Formula; Symmetry; Method; Mean imaginary dielectric constant ε₂ due to interband transitions at wavelengths of 800 to 2500 nm
TiIrSn; Pnma, no. 62; r2SCAN; 25